Simulation summary

## Fe9PtPd2 (space group Cmmm)
PBEsol results
unit cell volume: 296.3 Å³
number of formula units Z: 2
volume per atom: 12.35 Å³

## Mn2CoIn (space group F-43m)
MACE-MPA-0 (machine-learned potential) results
cell volume V: 227.4 Å³
number of atoms in the cell: 16

## TaNb3P4 (space group Cmmm)
PET-MAD-S 1.6 (machine-learned potential) results
remark: doubtful: it relaxed to a cell whose proportions differ from the given one's by over 8%
conventional cell volume: 259.3 Å³
number of formula units Z: 2

## Heusler Co2FeSn
rMS-RPBEl results
volume of the unit cell: 212.8 Å³
number of atoms in the cell: 16

## In2SiSTe2 (space group P3m1)
r²SCAN results
conventional cell volume (6 atoms): 161.4 Å³
volume per atom: 26.90 Å³

## CuHgSeI (space group Pc)
r2SCAN+rVV10 results
volume of the unit cell (8 atoms): 214.5 Å³

## zinc-blende SiGe
PBE results
unit cell volume: 175.6 Å³
number of formula units Z: 4

## KLi2F3 (space group Cmc21)
r²SCAN results
volume of the conventional unit cell (Z = 4): 301.9 Å³